DFT results

[MACE-MPA-0 (machine-learned potential)] Co5Pd3 [P3m1]: unit cell volume = 102.2 Å³, number of atoms in the cell = 8
[MACE-MPA-0 (machine-learned potential)] In3PAs2 [I4/mmm]: unit cell volume (12 atoms) = 271.3 Å³